DFT results

MgZnS2 [Pna21] by DFT (r2SCAN) → ε<sub>elec</sub> from r2SCAN 4.49
Ta-Nb-Ir compound TaNb<sub>12</sub>Ir<sub>3</sub> [Pmmm, no. 47] by DFT (r2SCAN) → width of the photon-energy range with hyperbolic dispersion 0.00 eV, average interband dielectric loss factor ε″ over the 800–2500 nm band 68
rubidium barium plutonium oxide Rb<sub>3</sub>Ba<sub>2</sub>PuO<sub>6</sub> [C2/m, no. 12] by r2SCAN+U → onset of opposite-spin states below the top of the valence band 0.72 eV, opposite-spin conduction band edge above the CBM 0.40 eV
LiVMoS4 [Pmma] by DFT (r2SCAN) → bulk modulus B 65 GPa